Simulation summary

Crystal & Space group & Case & Theory & Remark & Result \\
\hline
platinum disulfide (PtS$_2$) & Pbca & - & r²SCAN+rVV10 & - & c-axis hole mass m$_h$,c 0.37 m0; b-axis hole mass m$_h$,b 1.2 m0; a-axis hole mass m$_h$,a 1.9 m0 \\
MgMn$_3$F$_8$ (magnesium manganese fluoride) & Pm-3m & - & r²SCAN+U & - & separation of the two highest valence bands in the VBM spin channel 0.04 eV \\
K3GeO3(NH2) & P-1 & (001) surface, ending in K over K and O & r2SCAN & - & surface energy 0.41 J/m2 \\
ThCr2Si2-type NpCo$_2$Si$_2$ & - & germanium atom occupying a silicon lattice site, site fraction 1/10 & PBEsol & not the ground state & unit cell dimension a 3.815 Å; c 9.751 Å; average distance from the dopant site to its 5 nearest neighbors 2.347 Å; lattice volume change on a per-atom basis 0.797 % \\
ScInN2 & P-4m2 & +0.75% uniaxial strain along [001] & PBEsol on HSE06 bands + SOC & - & direction-averaged μ$_e$ at 300 K 679.5 cm²/(V s); μ$_n$ (∥ stress, 300 K) 555.7 cm²/(V s); average electron mobility perpendicular to the stress at 300 K 741.4 cm²/(V s); one-third of the trace of the hole mobility tensor at 300 K 43.17 cm²/(V s); μ$_h$ along the stress axis at 300 K 50.85 cm²/(V s); 300 K mobility of holes averaged over directions perpendicular to the stress 39.32 cm²/(V s) \\
Zn2Sn3O8 & C2/m & - & r2SCAN & - & highest longitudinal-optic (LO) polar mode frequency 690 cm-1 \\
SbTe$_2$ & C2/m & - & r²SCAN+D4 & - & barrier height for layer gliding 2.26 meV/Å^2; sliding energy barrier (higher value if there are two interlayer gaps) 2.26 meV/Å^2 \\
Mg$_2$CdZn$_2$Se$_5$ (magnesium cadmium zinc selenide) & C2 & - & r²SCAN+rVV10 & - & calculated density 4.57 g/cm3; E$_{hull}$ (compound itself excluded from the hull) 20 meV atom⁻¹; cohesive energy of the solid 3.23 eV atom⁻¹ \\
Nb-Ag-In compound NbAgIn$_2$ & P4/mmm & - & r2SCAN & - & formation energy -0.02 eV atom⁻¹ \\
MgZn2F6 & P-31m & - & r2SCAN & - & mean on-site force constant Φ$_{ii}$ of Mg 163 N/m; mean on-site force constant Φ$_{ii}$ of Zn 185 N/m; mean on-site force constant Φ$_{ii}$ of F 114 N/m \\
UY2Na3Te6 & #12 & - & r²SCAN+rVV10 shifted to the HSE06 gap & - & refractive index in the long-wavelength limit 2.58; high-frequency dielectric constant ε$_∞$ 6.65; n at 589 nm 2.50; birefringence Δn at long wavelengths 0.215; Δn(589 nm) 0.021; direct optical absorption onset E$_{onset}$ at 1 μm⁻¹ 1.38 eV \\
ordered AlAs$_{0.5}$P$_{0.5}$ & C222 & - & revTPSS & - & computed E$_g$ 1.41 eV \\
RbBiMnTe$_3$ (rubidium bismuth manganese telluride) & P2$_1$/m & - & r2SCAN & - & site-averaged Mn spin moment (incl. induced contributions) 4.85 μB \\
CuPt-ordered Ga$_{0.5}$Al$_{0.5}$As & - & - & HSE06 & - & computed E$_g$ 1.78 eV \\
Ca-Mg-Au-Ga compound CaMgAuGa & Cmc2$_1$ & - & r2SCAN & - & unscreened Drude plasma energy 4.36 eV; lowest of the three principal unscreened plasma energies 3.61 eV; lowest bulk plasmon energy 10.77 eV; opaque-surface solar absorptance α$_{sol}$ 39 %; visible transmittance T$_{vis}$ at a film thickness of 10 nm 24 %; hyperbolic window width 0.00 eV \\
Cs$_3$(SeO$_4$)$_2$ & C2 & - & r2SCAN & - & atomic volume 20.9 Å^3/atom \\